DFT results

Crystal & Space group & Functional & Alloy formation enthalpy from the F-43m parent compounds InP and AlP [meV per atom] \\
\hline
ordered Al0.5In0.5P & P-4m2 & r²SCAN & 13.45 \\